Calculations on orthorhombic WMnB (tungsten manganese boride) (Pmma) with r2SCAN yield a ΔE_hull of 47 meV atom⁻¹, an E_coh of 6.11 eV per atom, a DOS at E_F of 0.44 per eV per atom, a bare Sommerfeld coefficient of 3.15 mJ/(mol K²), a ρ_calc of 12.99 g/cm3 and a DFT+SOC formation energy of -0.299 eV per atom.